DFT results

R-12 (Fdd2); MACE-MPA-0+D3(BJ) (machine-learned potential) (remark: doubtful: it relaxed to a cell whose proportions differ from the given one's by over 8%); cell volume: 814.8 Å³; number of formula units Z: 8